DFT results

DFT (r2SCAN) run on cadmium hafnate (CdHfO3) (R3c, #161) finished: unit cell volume (hexagonal axes, 30 atoms) = 383.0 Å³
DFT (r2SCAN) run on Co2VNbSb2 (P-4m2, #115) finished: conventional cell volume = 102.6 Å³, number of atoms in the cell = 6
DFT (r2SCAN) run on rock salt barium sulphide finished: volume of the conventional unit cell = 264.9 Å³, number of formula units Z = 4, volume per atom = 33.11 Å³
DFT (PBEsol) run on hafnium germanate (HfGeO4) (R-3m, #166) finished: volume of the conventional unit cell (hexagonal axes) = 178.8 Å³, number of formula units Z = 3, volume per atom = 9.936 Å³
DFT (r2SCAN) run on RbCu4S3 (P4/mmm) finished: volume of the unit cell (Z = 1) = 143.6 Å³
PET-OMat-S (machine-learned potential) run on Ga4In5Zn (C2/m, #12) (remark: doubtful: it relaxed to a cell whose proportions differ from the given one's by over 8%) finished: cell volume (Z = 2) = 467.1 Å³
DFT (PBEsol) run on chalcopyrite LiInS2 (I-42d) finished: unit cell volume (16 atoms) = 358.3 Å³
EAM (force field) run on Ni4Pd4Fe (I4/mmm, #139) finished: unit cell volume (Z = 2) = 233.0 Å³
r2SCAN+D3(BJ) run on CH3SnNO (Pnma) finished: volume of the unit cell (28 atoms) = 382.5 Å³
revPBE run on ferruccite (NaBF4) (Cmcm) finished: cell volume V = 338.6 Å³, number of formula units Z = 4, volume per atom = 14.11 Å³
DFT (r2SCAN) run on Bi2Ir2O7 (Fd-3m) finished: cell volume = 1104 Å³, number of formula units Z = 8
rev-vdW-DF2 run on GaInLa2 (P4/mmm, #123) finished: volume of the unit cell = 113.0 Å³, number of formula units Z = 1
r2SCAN+rVV10 run on PtNiF2 (R-3m) finished: cell volume V (hexagonal axes) = 169.0 Å³, number of atoms in the cell = 12
DFT (PBEsol) run on Ga2BiAg3Se6 (I-4, #82) finished: volume of the unit cell = 1265 Å³, number of formula units Z = 4
hybrid DFT (HSE06) run on ZnCu2Ba2O2S2 (I4/mmm, #139) finished: cell volume V (18 atoms) = 313.0 Å³, volume per atom = 17.39 Å³
r2SCAN+U run on SrZn15V16O48 (P1) finished: unit-cell volume (Z = 1) = 864.8 Å³
DFT-LDA run on AuPdAgZr (Pmmm, #47) finished: cell volume = 68.07 Å³, number of atoms in the cell = 4
DFT (r2SCAN) run on In5P3As2 (Cm, #8) finished: unit-cell volume = 536.0 Å³, number of formula units Z = 2
WC run on Pb2Lu2O5 (P4/mmm) finished: conventional cell volume = 144.4 Å³, number of formula units Z = 1
r2SCAN+rVV10 run on C18H8O6Re2 (P21/c, #14) finished: unit cell volume = 832.3 Å³, number of atoms in the cell = 68
r2SCAN+U+rVV10 run on CoK2O3 (Cmcm, #63) finished: volume of the conventional unit cell (Z = 4) = 422.9 Å³, volume per atom = 17.62 Å³
DFT (r2SCAN) run on TlI3Cl6 (R-3) finished: unit-cell volume (hexagonal axes, Z = 3) = 1206 Å³
r2SCAN+rVV10 run on Be5Pt2Ir2 (I4/mmm, #139) finished: cell volume = 191.9 Å³, number of atoms in the cell = 18
PET-OMat-S (machine-learned potential) run on Mg4LaAl3 (P4/mmm) finished: volume of the unit cell (8 atoms) = 192.4 Å³, volume per atom = 24.05 Å³
MACE-MPA-0 (machine-learned potential) run on NiCo3 (P4/mmm, #123) finished: cell volume V (Z = 1) = 43.73 Å³, volume per atom = 10.93 Å³
DFT (PBEsol) run on Ir3AlTa (Cmcm, #63) finished: volume of the conventional unit cell (20 atoms) = 294.9 Å³
WC run on GaIn3O (Pm-3m, #221) finished: volume of the unit cell (5 atoms) = 106.0 Å³
vdW-DF3-opt1 run on PbMgSnHgTe4 (P2/m) finished: unit cell volume = 238.2 Å³, number of atoms in the cell = 8, volume per atom = 29.77 Å³
DFT (PBEsol) run on WScY5O12 (P1, #1) finished: cell volume (19 atoms) = 246.4 Å³, volume per atom = 12.97 Å³
GFN1-xTB (tight binding) run on Pb4SnSe5 (I4/mmm) finished: volume of the conventional unit cell = 504.4 Å³, number of formula units Z = 2
DFT (PBEsol) run on Zn2GeTiP4 (I-4, #82) finished: unit cell volume (Z = 2) = 323.7 Å³
rev-vdW-DF2 run on IrMg2 (I4/mmm, #139) finished: volume of the conventional unit cell (6 atoms) = 99.48 Å³, volume per atom = 16.58 Å³